Simulation summary

Q: What does HSE06 with spin–orbit coupling give for n-type carriers in BaYCuS3 (Cmcm, No. 63)?
A: The absolute Seebeck coefficient S(T = 300 K) at doping level N = 1e+18 cm⁻³ is -425 uV/K, the absolute Seebeck coefficient S(T = 300 K) at doping level N = 1e+19 cm⁻³ is -232 uV/K and the absolute Seebeck coefficient S(T = 300 K) at doping level N = 1e+20 cm⁻³ is -80 uV/K.